DFT results

Crystal & Symmetry & Functional & Remark & Result \\
\hline
tetragonal K$_3$SiF$_7$ & P4/mbm, no. 127 & PBEsol & - & cell volume V (22 atoms) 323.9 Å³ \\
monoclinic AmS$_2$Br$_2$ & C2/m, no. 12 & r2SCAN+rVV10 & - & unit cell volume (20 atoms) 595.4 Å³ \\
rhombohedral Tl$_6$TeO$_6$ & R$\bar{3}$, no. 148 & r²SCAN & - & unit-cell volume (hexagonal axes, 39 atoms) 759.7 Å³; volume per atom 19.48 Å³ \\
hexagonal xenon (Xe) & P6$_3$/mmc, no. 194 & HSE06+D3 & - & conventional cell volume 144.5 Å³; number of atoms in the cell 2 \\
Bi$_{2}$In$_{2}$CoAg & F222, No. 22 & HSE06 & doubtful: it relaxed to a cell whose proportions differ from the given one's by over 8% & unit cell volume 573.9 Å³; number of formula units Z 4 \\
MoCoP & Pnma & PBEsol & - & unit cell volume 141.5 Å³; number of atoms in the cell 12 \\
rhombohedral cobalt orthotellurate (Co$_3$TeO$_6$) & R3, no. 146 & r2SCAN+U+rVV10 & - & unit-cell volume (hexagonal axes) 321.0 Å³; number of formula units Z 3; volume per atom 10.70 Å³ \\
WGeSi2O8 & C2/m & PET-OMat-S (machine-learned potential) & - & unit-cell volume 227.8 Å³; number of formula units Z 2; volume per atom 9.492 Å³ \\
FeMoI4Cl & C2/m & r2SCAN+U+rVV10 & - & volume of the conventional unit cell (Z = 4) 927.6 Å³; volume per atom 33.13 Å³ \\
Ti2VMo2 & R-3m & r²SCAN & - & volume of the conventional unit cell (hexagonal axes, 15 atoms) 231.4 Å³; volume per atom 15.43 Å³ \\
trigonal RaSrMo$_2$O$_8$ & P$\bar{3}$m1, no. 164 & HSE06 & - & cell volume V (12 atoms) 250.0 Å³ \\
trigonal Ti$_2$Ta$_3$WC$_3$ & P3m1, no. 156 & SOGGA & - & volume of the unit cell 116.7 Å³; number of formula units Z 1 \\
trigonal PtCu$_5$ & P$\bar{3}$m1, no. 164 & PBEsol & - & cell volume V (6 atoms) 73.25 Å³; volume per atom 12.21 Å³ \\
hexagonal CrMoRu$_6$ & P$\bar{6}$m2, no. 187 & r²SCAN & - & cell volume V 108.2 Å³; number of formula units Z 1; volume per atom 13.53 Å³ \\
trigonal TaTiN & P31m, no. 157 & r²SCAN & - & volume of the unit cell 114.7 Å³; number of atoms in the cell 9 \\
orthorhombic VCoSi & Pnma, no. 62 & r²SCAN & - & unit cell volume (Z = 4) 142.9 Å³ \\
tetragonal ZnNiZrO$_4$ & P4$_1$22, no. 91 & r2SCAN+U & - & unit cell volume (Z = 4) 324.2 Å³ \\
Cs2AuCl & Cmcm & LDA & - & cell volume V 585.2 Å³; number of atoms in the cell 16 \\
orthorhombic lanthanum rhodium oxide & - & r2SCAN+rVV10 & - & unit cell volume (20 atoms) 248.2 Å³; volume per atom 12.41 Å³ \\
Hf3ZrN & P-1 & r²SCAN & - & cell volume (Z = 2) 186.9 Å³; volume per atom 18.69 Å³ \\
monoclinic In$_3$O$_4$ & P2$_1$/c, no. 14 & r²SCAN & - & cell volume 413.6 Å³; number of atoms in the cell 28 \\
tetragonal Fe$_7$Co & I4/mmm, no. 139 & r²SCAN & - & unit cell volume (Z = 2) 185.4 Å³ \\
tetragonal AgAuSn & I4mm, no. 107 & PBEsol & - & conventional cell volume 115.6 Å³; number of formula units Z 2 \\
orthorhombic NbWCN & Pmm2, no. 25 & r²SCAN & - & unit cell volume (Z = 1) 42.76 Å³; volume per atom 10.69 Å³ \\
rhombohedral LuHfW$_3$Re & R3m, no. 160 & r²SCAN & - & unit cell volume (hexagonal axes, Z = 3) 330.1 Å³ \\
tetragonal HgBeSe$_2$ & I$\bar{4}$2d, no. 122 & r2SCAN+rVV10 & - & unit cell volume (Z = 4) 352.6 Å³; volume per atom 22.04 Å³ \\
CaBeF4 & P6222 & PBE & - & cell volume V (Z = 3) 266.0 Å³ \\
rhombohedral SrCd$_2$Au$_2$Al$_2$ & R$\bar{3}$m, no. 166 & TPSS & - & cell volume V (hexagonal axes) 471.0 Å³; number of atoms in the cell 21 \\
monoclinic KSrCoBr$_5$ & C2/c, no. 15 & r2SCAN+U+rVV10 & - & conventional cell volume 1127 Å³; number of formula units Z 4 \\
orthorhombic LiTlPu$_2$O$_8$ & Cmmm, no. 65 & r²SCAN & - & volume of the conventional unit cell (24 atoms) 321.4 Å³; volume per atom 13.39 Å³ \\
moncheite (platinum ditelluride) & - & r2SCAN+D4 & - & volume of the unit cell 75.45 Å³; number of atoms in the cell 3 \\
cubic CuNi$_2$Te$_4$ & Fd$\bar{3}$m, no. 227 & r²SCAN & - & unit cell volume (56 atoms) 1261 Å³ \\